crystal & space group & system & method & remark & result \\
\hline
SrLaMgTaO$_6$ & No. 7 & vacant O site, at (0.0, 0.48, 0.79), Wyckoff 2a & DD-RSH-CAM & - & charge-state transition level (-1/-2) referenced to the VBM 6.86 eV \\
hexagonal Os(0001) deposited on cubic VFeSb(110) & - & - & r2SCAN+rVV10 & - & shortest nearest-neighbour distance across the interface 2.49 angstrom; interface dipole potential step ΔV 1.44 eV \\
Ce2NiPdGe4 & Amm2 & - & r2SCAN & - & Ce 5d PDOS per atom integrated over occupied states 2.2; occupied Ce 5d band center relative to the Fermi level -2.65 eV; Ce 4f PDOS per atom integrated over occupied states 1.1; occupied Ce 4f band center relative to the Fermi level -0.38 eV; Ni 3d PDOS per atom integrated over occupied states 8.9; occupied Ni 3d band center relative to the Fermi level -2.23 eV \\
Ba$_3$CaSn$_3$ & No. 63 & - & r2SCAN & - & average Bader charge of Ba 1.17 e; average Bader charge of Ca 1.28 e; average Bader charge of Sn -1.60 e \\
Sr3Au2Ga4 & C2/m & - & r2SCAN & - & width of the photon-energy range with hyperbolic dispersion 0.00 eV; avg. Im ε$_{inter}$ for λ from 800 to 2500 nm 28 \\
C$_8$H$_{13}$NO$_5$S & No. 36 & - & r2SCAN+rVV10 & - & effective mass of electrons 5.70 m_0 \\
Na$_3$Li$_2$Br$_3$Cl$_2$ & No. 139 & - & r2SCAN+rVV10 & - & E$_{form}$ -1.88 eV per atom \\
a-ZrO$_2$-SiO$_2$-TeO$_2$ (molar ratio 32:17:51) & - & - & r2SCAN+rVV10 & a learned potential made the glass & mean Z*_O -2.20 e; mean Z*_Si 3.79 e; mean Z*_Te 4.09 e; mean Z*_Zr 5.18 e \\